Computed values

FeCr2Se4 [C2/m, no. 12] by DFT-r2SCAN → largest spin moment within a sphere 3.40 μB; vs experiment: ordered moment = 3.4 μB (monoclinic, for Fe, neutron diffraction)
Mg2CoIn3 [P63/mmc] by DFT-r2SCAN → largest spin moment within a sphere 1.28 μB, best other order less best altermagnet -8.2 meV per magnetic atom